Computed values

crystal  space group  case  method  remark  result  lab value
largely disordered TlW electrode on hafnium oxide, interfacial oxygen 2 nm⁻²  -  -  r2SCAN with HSE06 band edges  a learned potential made the glass; doubtful  p-type barrier height 3.693 eV  -
tetragonal intermetallic Ba2Au7Zn  P-4m2, No. 115  -  DFT-r2SCAN  -  magnitude of the Zn quadrupole coupling constant 8.70 MHz; highest Zn NQR frequency 2.61 MHz  -
orthorhombic TaSi7C2Ge6  Imm2, No. 44  -  DFT-r2SCAN  -  DOS within ~0.4 eV of EF 0.205 states/eV per atom  -
tetragonal intermetallic TiVIr6  P4/mmm, No. 123  -  DFT-r2SCAN  -  imaginary part of the interband dielectric function at 3 eV 35; imaginary part of the interband dielectric function at 5 eV 9.8  -
orthorhombic Fr2GeP2  Ibam, No. 72  neutral Ge-on-P antisite defect, 30-atom simulation cell  DFT-r2SCAN  -  total spin magnetic moment of the cell 1 Bohr magnetons; max. atomic spin moment ms 0.292 Bohr magnetons  -
cubic intermetallic Tm4RhIn  F-43m, No. 216  -  DFT-r2SCAN  -  450 nm reflectance 56 %; 550 nm reflectance 47 %; 633 nm reflectance 50 %; 650 nm reflectance 52 %  -
triclinic K4V2O3(SO4)4  P-1, No. 2  -  DFT-r2SCAN  -  B0 23 GPa  -
orthorhombic Cs2PdSe2 (cesium palladium selenide)  Immm, No. 71  -  r2SCAN+rVV10  -  electron effective mass for density of states calculations 3.8 mₑ; electron effective density of states (Nc) at 300 K 1.8e+20 cm^-3; CB1–CB2 separation 1.94 eV; hole eff. mass 1.2 mₑ; hole density-of-states effective mass 1.2 mₑ; effective DOS Nv (T = 300 K) 3.4e+19 cm^-3  -
AlGaTe2  Cm  +3% biaxial strain in the (001) plane, other dimensions held  DD-r2SCANH  -  theoretical lowest direct bandgap 1.607 eV  -
hexagonal intermetallic Y3Pd2PtSn3  P-62m, No. 189  -  DFT-r2SCAN  -  mean imaginary dielectric constant ε₂ due to interband transitions at wavelengths of 800 to 2500 nm 18  -
Sc3Zr3RuTe2  P-62m  -  DFT-r2SCAN  -  spectral width of the hyperbolic regime 0.00 eV; mean imaginary dielectric constant ε₂ due to interband transitions at wavelengths of 800 to 2500 nm 43  -
CaLaCu2O5  P4/mmm  -  DFT-r2SCAN  -  B0 147 GPa  -
tetragonal SrCu2SiS4(100) slab  I-42m, No. 121  thickness t = 9.2 Å  DFT-HSE06  -  theoretical band gap Eg 2.52 eV  bulk SrCu2SiS4 (trigonal): band gap = 3.04 eV
tetragonal intermetallic HfAu2  I4/mmm, No. 139  -  revTPSS  -  heat of formation -0.57 eV/atom  -
lanthanum copper oxysulfide (001) (P4/nmm)/indium arsenide (100) (F-43m) junction  -  -  r2SCAN+rVV10 with HSE06 band edges  -  valence band lineup (LaCuOS measured from InAs) 0.0602 eV; conduction band lineup (LaCuOS measured from InAs) 2.63 eV  -
tetragonal Al2AsSe4  P4/nnc, No. 126  -  r2SCAN+rVV10  -  principal component of the electric field gradient at the arsenic site -18.4 ×10²¹ V/m²; asymmetry parameter of the electric field gradient at As 0.00; magnitude of the As quadrupole coupling constant 139 MHz; highest As NQR frequency 69.3 MHz; principal component of the electric field gradient at the selenium site -9.29 ×10²¹ V/m²; asymmetry parameter of the electric field gradient at Se 0.96  -